Meep, on r2SCAN+rVV10 predicts that tetragonal La₅Sb₄S (I4/m) has a wire-grid extinction ratio at 248 nm of 33.5 dB and a wire-grid transmittance at 248 nm of 44 %.
Meep, on r2SCAN predicts that hexagonal Ni₂Ba₂I (P6̄m2) has a wire-grid extinction ratio at 248 nm of 14.0 dB and a wire-grid transmittance at 248 nm of 52 %.
Meep, on r2SCAN predicts that monoclinic CdAuPd₄ (C2/m) has a wire-grid extinction ratio at 248 nm of 18.3 dB and a wire-grid transmittance at 248 nm of 42 %.
Meep, on r2SCAN+U with the gap of HSE06 gives orthorhombic MoBi₂O₆ a wire-grid extinction ratio at 248 nm of 27.2 dB and a wire-grid transmittance at 248 nm of 41 %.